DFT results

According to r2SCAN, Zn$_3$NiMg (space group P1, No. 1) has a real permittivity ε′ at 633 nm of -3.7 and an imaginary dielectric function ε$_2$(633 nm) of 25.
According to r2SCAN, MgScY$_2$O (space group P4/mmm, No. 123) has a real permittivity ε′ at 633 nm of 0.64 and an imaginary dielectric function ε$_2$(633 nm) of 19.
According to r2SCAN, Pt$_2$Pd$_4$La$_2$Ge (space group I4/mmm, No. 139) has a real permittivity ε′ at 633 nm of 0.70 and an imaginary dielectric function ε$_2$(633 nm) of 16.
At the r²SCAN+rVV10 level, RhLa$_4$Se$_3$ (space group Cmmm, No. 65) shows a real permittivity ε′ at 633 nm of 4.3 and an imaginary dielectric function ε$_2$(633 nm) of 6.4.